Compound, Space group, Method, Remark, Net magnetic moment [μB/formula unit]
KAgO, I4/mmm, r2SCAN+rVV10, -, 0.00
Zr₄N₃S, P6₃/mmc, DFT-r2SCAN, -, 0.00
VGaF₆, P-1, DFT-HSE06, another spin order may be lower, 2.0
CaNb₁₆O₄₀, I4/mmm, DFT-r2SCAN, the magnetic order is undecided, 1.03
Li₁₆Tl₁₅Zn₁₆PdS₃₂, P1, r2SCANh, the magnetic order is undecided, 1.00
ZnCoC4N4Se4, I-4, DFT-PBEsol, another spin order may be lower, 3.00
Hf₄FeGa₃, Pmm2, DFT-r2SCAN, -, 0.00
ZnMn4O5, I4/m, r2SCAN+U, -, 0.00